At the r2SCAN+rVV10 level, Hf2CSb2 [P-3m1] shows a largest plasma energy ħω_p along any direction of 6.62 eV and an in-plane averaged ω_p of 6.62 eV.